DFT results

Within DFT (r2SCAN), a-Y₀.₆Si₀.₄O₁.₇ on top of SiGe (remark: a learned potential made the glass; this method failed its lab check) is found to have an insulator density of 4.061 g cm⁻³ and an ion-clamped dielectric constant of the insulator of 3.127.
monoclinic AgAu₅Sb₆ in No. 12 was studied in DFT (r2SCAN), where its unscreened Drude plasma frequency ħω_p equals 7.28 eV, its minimum principal-axis bare plasma energy ħω_p,min equals 6.90 eV, its energy of the lowest plasmon mode equals 9.59 eV, its plasmonic quality factor −ε1/ε2 at 633 nm equals 1.3, its total solar absorptance of an opaque surface equals 17 % and its visible light transmittance of a 10 nm film equals 19 %.
Ba2Mg4Cu2ZnCd in P4mm was studied in AM05 (remark: doubtful: it includes the strain energy of another functional's geometry), where its formation energy from the elements equals -0.1 eV/atom.
Within DFT (r2SCAN), monoclinic Cu₂In₂SiS₆ in No. 9 (300 K) is found to have an ω at 50% κph accumulation of 27 cm-1 and an ω at 90% κph accumulation of 49 cm-1.
trigonal TiMo₃Ga₂C₂ (112̄0) in No. 156 (6.1 Å slab) was studied in DFT (r2SCAN), where its surface energy γ equals 2.5 J/m^2.
Within r2SCAN with HSE06 band edges, interstitial F in CdSnF6 in R-3 is found to have a number of singly occupied orbitals in the +1 charge state of 0.00, a number of singly occupied orbitals in the 0 charge state of 1 and a number of singly occupied orbitals in the -1 charge state of 0.00.
trigonal MgZnNiTi₃O₉ (0001) in No. 143 was studied in the study of adsorption in HSE06+D4 (starting from r2SCAN's structures) (remark: on one of two sides that nearly tie), where its energy change on hydrogen adsorption using the HSE06 hybrid functional with Grimme's D4 dispersion equals 0.69 eV.
Within r2SCAN+U, Pb2ZnCoGe2O8 in P3 is found to have a ρ of 6.30 g cm⁻³ and an energy relative to the most stable decomposition products of 32 meV/atom.
Within Meep, on r2SCAN+rVV10, CdAl2SnSb4 in I-4 (gap: own, wavelength: 365, period: 100, width: 30, height: 150) is found to have a wire grid polarizer contrast ratio at 365 nm of 56.2 dB and a wire grid polarizer transmission (365 nm) of 59 %.
Within r2SCAN+U, monoclinic Ga₂UBr₆ in No. 14 is found to have a mean atoms-in-molecules (AIM) charge on Ga of 0.70 e, a mean atoms-in-molecules (AIM) charge on U of 2.24 e and a mean atoms-in-molecules (AIM) charge on Br of -0.61 e.
Within r2SCAN+rVV10, orthorhombic BiAlS₃ in No. 40 is found to have a computed Eg^dir of 2.50 eV.
tetragonal Rb₂ReBr₅F in No. 107 was studied in r2SCAN+rVV10, where its average spin moment per Re atom including induced moments equals 3 μB.